ScAlF6 in Fm-3m was studied in derived from r2SCAN, and from the RPA on the lowest face (on RPBE's orbitals, with r2SCAN's relaxation), where its Griffith toughness by the RPA equals 0.47 MPa √m.